We ran HSE06 on cubic tin disulfide (SnS₂) in Fd-3m (+2.4% shear strain between [001] and [110]) and found that its mean distance to the nearest neighbour is 2.561 Å, its shortest distance from S to its first shell of neighbours is 2.555 Å and its longest distance from S to its first shell of neighbours is 2.576 Å. When monoclinic ordered Sn₀.₅Si₃.₅C in Cm (+1.6% biaxial strain in the (001) plane, other dimensions held) is calculated with r²SCAN, the mean distance to the nearest neighbour is 2.136 Å, the shortest distance from Si to its first shell of neighbours is 1.918 Å and the longest distance from Si to its first shell of neighbours is 2.556 Å. When the (1 0 0) surface plane of tetragonal strontium gold zinc silicide (SrAuZnSi₂) in I-4m2 (6.4 Å film) is calculated with r²SCAN, the mean distance to the nearest neighbour is 2.608 Å, the distance between the film's outermost nuclei is 4.586 Å and the shortest distance between two atoms is 2.397 Å. When hexagonal Ti₃SiN₂ in P6₃/mmc (on the lattice of Ti3GeN2) is calculated with r²SCAN, the mean distance to the nearest neighbour is 2.204 Å and the mean distance from the Si site to its 12 nearest neighbours is 2.835 Å. When the (1 1 0) surface plane of triclinic palladium silver gallium fluoride (PdAg₂GaF₆) in P-1 (9.7 Å film) is calculated with r²SCAN, the mean distance to the nearest neighbour is 2.000 Å, the distance between the film's outermost nuclei is 8.990 Å and the shortest distance between two atoms is 1.819 Å. When Nb2W5 in R-3m (+2% biaxial strain in the (11-20) plane, other dimensions held) is calculated with r²SCAN, the mean distance to the nearest neighbour is 2.768 Å, the shortest distance from Nb to its first shell of neighbours is 2.792 Å and the longest distance from Nb to its first shell of neighbours is 2.892 Å. We ran r²SCAN on the (111) surface of Ti6Sn2O in Fm-3m (14.3 Å film) and found that its mean distance to the nearest neighbour is 2.289 Å, its distance between the film's outermost nuclei is 12.55 Å and its shortest distance between two atoms is 2.047 Å. When the (1 0 0) surface plane of tetragonal Mg-Rh-Zn compound MgRh₂Zn₂ in P4/mbm (6.9 Å film) is calculated with r²SCAN, the mean distance to the nearest neighbour is 2.535 Å, the distance between the film's outermost nuclei is 5.805 Å and the shortest distance between two atoms is 2.493 Å. We ran r²SCAN on trigonal GaSiO₃ in P-31m (+1.5% shear strain between [0001] and [11-20]) and found that its mean distance to the nearest neighbour is 1.801 Å, its shortest distance from O to its first shell of neighbours is 1.774 Å and its longest distance from O to its first shell of neighbours is 1.913 Å. When orthorhombic beryllium mercury cadmium telluride (BeHgCdTe₃) in Imm2 (on the lattice of BeHgZnTe3) is calculated with HSE06, the mean distance to the nearest neighbour is 2.604 Å and the mean distance from the Cd site to its 4 nearest neighbours is 2.750 Å. We ran PBEsol on tetragonal manganese copper antimonide (Mn₂Cu₉Sb) in P4/mmm (on the lattice of Mn2Ni9Sb) and found that its mean distance to the nearest neighbour is 2.476 Å and its mean distance from the Cu site to its 12 nearest neighbours is 2.523 Å. When the (11-20) surface plane of trigonal ordered In₀.₅Ga₀.₅P in P3m1 (8.0 Å film) is calculated with r²SCAN, the mean distance to the nearest neighbour is 2.379 Å, the distance between the film's outermost nuclei is 6.662 Å and the shortest distance between two atoms is 2.300 Å. We ran HSE06 on monoclinic RuAsTe in P2₁/c (+5.4% shear strain between [100] and [010]) and found that its mean distance to the nearest neighbour is 2.477 Å, its shortest distance from Te to its first shell of neighbours is 2.605 Å and its longest distance from Te to its first shell of neighbours is 2.701 Å. We ran PBEsol on a (001)-oriented film of Mg-Sc-Zr compound Mg₂Sc₂Zr (about 11 Å thick (on the ordered crystal's own axes), with Hg for the outermost Mg) and found that its mean distance to the nearest neighbour is 3.005 Å, its height between the outermost atoms is 8.192 Å and its distance from a replaced site to the nearest atom of the rest of the film is 2.967 Å. We ran r²SCAN on monoclinic Ag₃Cd₂SbO₆ in C2/m (on the lattice of Ag3Cd2BiO6) and found that its mean distance to the nearest neighbour is 2.096 Å and its mean distance from the Sb site to its 6 nearest neighbours is 2.019 Å. We ran r²SCAN on the (1 1 0) surface plane of tetragonal Sc-Ru-Al compound Sc₃Ru₂Al in P4/mmm (6.9 Å film) and found that its mean distance to the nearest neighbour is 2.720 Å, its distance between the film's outermost nuclei is 4.713 Å and its shortest distance between two atoms is 2.602 Å.